Simulation summary

compound & symmetry & method & result \\
\hline
NiSc2N2 & I4/mmm & r²SCAN & unscreened plasma energy of free electrons 2.45 eV; least unscreened plasma energy over polarisations 1.61 eV; lowest plasmon 12.59 eV; sunlight absorbed by an opaque piece 58 %; daylight through a 10 nm film 54 %; width of hyperbolic range 0.00 eV \\
Sc4PbC2S & P-6m2 & r²SCAN & unscreened plasma energy of free electrons 3.74 eV; least unscreened plasma energy over polarisations 0.27 eV; lowest plasmon 14.26 eV; interband onset 0.70 eV; sunlight absorbed by an opaque piece 56 %; daylight through a 10 nm film 34 % \\
TaRu & Pmma & r²SCAN & unscreened plasma energy of free electrons 4.13 eV; least unscreened plasma energy over polarisations 2.35 eV; lowest plasmon 15.82 eV; sunlight absorbed by an opaque piece 42 %; daylight through a 10 nm film 16 %; width of hyperbolic range 0.00 eV \\
Mg8Ir & I4/mmm & r²SCAN & unscreened plasma energy of free electrons 5.33 eV; least unscreened plasma energy over polarisations 5.08 eV; lowest plasmon 12.62 eV; plasmonic quality −ε1/ε2 at 633 nm 0.67; sunlight absorbed by an opaque piece 26 %; daylight through a 10 nm film 19 % \\
RhCuAl2 & Cmme & r²SCAN & unscreened plasma energy of free electrons 2.17 eV; least unscreened plasma energy over polarisations 1.97 eV; lowest plasmon 18.58 eV; interband onset 0.43 eV; sunlight absorbed by an opaque piece 48 %; daylight through a 10 nm film 17 % \\
TaV2B & Cmcm & r²SCAN & unscreened plasma energy of free electrons 3.54 eV; least unscreened plasma energy over polarisations 2.80 eV; lowest plasmon 21.96 eV; sunlight absorbed by an opaque piece 43 %; daylight through a 10 nm film 20 %; width of hyperbolic range 0.00 eV \\
Ba5Mg4Ga & P4/mmm & r²SCAN & unscreened plasma energy of free electrons 3.16 eV; least unscreened plasma energy over polarisations 2.27 eV; lowest plasmon 8.54 eV; plasmonic quality −ε1/ε2 at 633 nm 0.24; sunlight absorbed by an opaque piece 40 %; daylight through a 10 nm film 36 % \\
Y2RuZn2 & C2/m & r²SCAN & unscreened plasma energy of free electrons 3.20 eV; least unscreened plasma energy over polarisations 2.66 eV; lowest plasmon 13.27 eV; plasmonic quality −ε1/ε2 at 633 nm 0.24; sunlight absorbed by an opaque piece 39 %; daylight through a 10 nm film 26 % \\
Ca3Ga8 & Immm & r²SCAN & unscreened plasma energy of free electrons 4.33 eV; least unscreened plasma energy over polarisations 1.73 eV; lowest plasmon 13.30 eV; sunlight absorbed by an opaque piece 43 %; daylight through a 10 nm film 18 %; width of hyperbolic range 0.12 eV \\
SrPtCu & Imma & r²SCAN & unscreened plasma energy of free electrons 3.50 eV; least unscreened plasma energy over polarisations 3.40 eV; lowest plasmon 11.65 eV; plasmonic quality −ε1/ε2 at 633 nm 0.26; sunlight absorbed by an opaque piece 41 %; daylight through a 10 nm film 29 % \\
La3RuTl & P63/m & r²SCAN & unscreened plasma energy of free electrons 1.89 eV; least unscreened plasma energy over polarisations 1.76 eV; lowest plasmon 10.18 eV; plasmonic quality −ε1/ε2 at 633 nm 0.22; sunlight absorbed by an opaque piece 41 %; daylight through a 10 nm film 28 % \\
Ag4Au5Al & P4/mmm & r²SCAN & unscreened plasma energy of free electrons 7.32 eV; least unscreened plasma energy over polarisations 6.81 eV; plasmonic quality −ε1/ε2 at 633 nm 2.1; sunlight absorbed by an opaque piece 18 %; daylight through a 10 nm film 39 %; width of hyperbolic range 0.00 eV \\
Th6TcPb2 & P-62m & r²SCAN & unscreened plasma energy of free electrons 2.89 eV; least unscreened plasma energy over polarisations 2.32 eV; lowest plasmon 13.26 eV; plasmonic quality −ε1/ε2 at 633 nm 0.42; sunlight absorbed by an opaque piece 33 %; daylight through a 10 nm film 20 % \\
FeCo & Fd-3m & r²SCAN & unscreened plasma energy of free electrons 7.30 eV; lowest plasmon 6.96 eV; plasmonic quality −ε1/ε2 at 633 nm 0.32; sunlight absorbed by an opaque piece 33 %; daylight through a 10 nm film 24 %; mean interband ε2 from 800 to 2500 nm 19 \\
Y2Ir4GaGe3 & P-4m2 & r²SCAN & unscreened plasma energy of free electrons 3.94 eV; least unscreened plasma energy over polarisations 2.88 eV; lowest plasmon 19.00 eV; plasmonic quality −ε1/ε2 at 633 nm 0.03; sunlight absorbed by an opaque piece 45 %; daylight through a 10 nm film 27 % \\
Ca2NiSi3 & Fmmm & r²SCAN & unscreened plasma energy of free electrons 3.34 eV; least unscreened plasma energy over polarisations 2.14 eV; lowest plasmon 14.14 eV; sunlight absorbed by an opaque piece 55 %; daylight through a 10 nm film 38 %; width of hyperbolic range 0.00 eV \\
LaNiPdGa & P-3m1 & r²SCAN & unscreened plasma energy of free electrons 4.56 eV; least unscreened plasma energy over polarisations 3.30 eV; lowest plasmon 12.35 eV; plasmonic quality −ε1/ε2 at 633 nm 0.02; sunlight absorbed by an opaque piece 41 %; daylight through a 10 nm film 33 % \\
YMg4Ag2 & P42/mnm & r²SCAN & unscreened plasma energy of free electrons 4.86 eV; least unscreened plasma energy over polarisations 4.44 eV; lowest plasmon 10.73 eV; plasmonic quality −ε1/ε2 at 633 nm 1.1; sunlight absorbed by an opaque piece 26 %; daylight through a 10 nm film 30 % \\
W2RuB2 & Pnnm & r²SCAN & unscreened plasma energy of free electrons 3.55 eV; least unscreened plasma energy over polarisations 2.95 eV; sunlight absorbed by an opaque piece 37 %; daylight through a 10 nm film 15 %; width of hyperbolic range 0.00 eV; mean interband ε2 from 800 to 2500 nm 54 \\
Nb6VPt & Pm-3 & r²SCAN & unscreened plasma energy of free electrons 3.78 eV; lowest plasmon 21.06 eV; plasmonic quality −ε1/ε2 at 633 nm 0.25; sunlight absorbed by an opaque piece 32 %; daylight through a 10 nm film 13 %; mean interband ε2 from 800 to 2500 nm 67 \\
TiSe & P21/m & r²SCAN+rVV10 & unscreened plasma energy of free electrons 2.27 eV; least unscreened plasma energy over polarisations 1.40 eV; lowest plasmon 20.50 eV; plasmonic quality −ε1/ε2 at 633 nm 0.01; sunlight absorbed by an opaque piece 53 %; daylight through a 10 nm film 42 % \\
Hf2AsPS2 & Imm2 & r²SCAN & unscreened plasma energy of free electrons 1.74 eV; least unscreened plasma energy over polarisations 0.77 eV; lowest plasmon 20.67 eV; sunlight absorbed by an opaque piece 59 %; width of hyperbolic range 0.33 eV \\
ZnIn2Ga3 & Cm & r²SCAN & unscreened plasma energy of free electrons 8.33 eV; least unscreened plasma energy over polarisations 6.76 eV; lowest plasmon 12.35 eV; plasmonic quality −ε1/ε2 at 633 nm 1.4; sunlight absorbed by an opaque piece 15 %; daylight through a 10 nm film 10 % \\
Mg2HfZr2 & I4/mmm & r²SCAN & unscreened plasma energy of free electrons 3.86 eV; least unscreened plasma energy over polarisations 2.95 eV; lowest plasmon 14.76 eV; plasmonic quality −ε1/ε2 at 633 nm 0.26; sunlight absorbed by an opaque piece 37 %; daylight through a 10 nm film 19 % \\